Calculated properties

With optB86b-vdW, we obtain for AlLa (#63) a volume of the conventional unit cell of 415.7 Å³ and a number of atoms in the cell of 16. With rVV10, we obtain for PdPtTe3Se (#8) a volume of the conventional unit cell of 300.1 Å³ and a number of atoms in the cell of 12. Calculations on Si6As8Se3 (#157) with r2SCAN+D4 yield a volume of the conventional unit cell (Z = 1) of 424.1 Å³. Calculations on ZnCN2 (zinc cyanamide) (#166) with r2SCAN+rVV10 yield a volume of the conventional unit cell (hexagonal axes, Z = 3) of 125.6 Å³ and a volume per atom of 10.47 Å³.